First-principles data

Q: What does BEEF-vdW give for Sr<sub>4</sub>TeSeH<sub>4</sub> (#10) (remark: doubtful: it includes the strain energy of another functional's geometry)?
A: The ΔE<sub>mix</sub> vs. I4/mmm Sr<sub>2</sub>TeH<sub>2</sub> and I4/mmm Sr<sub>2</sub>SeH<sub>2</sub> is 9.221 meV atom⁻¹.